First-principles data

Crystal  Symmetry  Case  Theory  Result
Ta5Cr  C2/m  -  r2SCAN meta-GGA  PDOS(EF) of tantalum 5d orbitals per eV per atom of Ta 0.90; PDOS(EF) of chromium 3d orbitals per eV per atom of Cr 1.11
2H-BaNiO₃  -  (202̄1)-oriented surface, terminated by a half-occupied layer of Ni over O  r2SCAN+U  outward displacement of the outermost Ni atoms relative to the slab centre -0.27 Å